KAgTe (P4/nmm, #129) by r2SCAN+rVV10, Reuss's bound at 300 K -> bulk modulus in the Reuss approximation at 300 K using r²SCAN with van der Waals corrections 24.5 GPa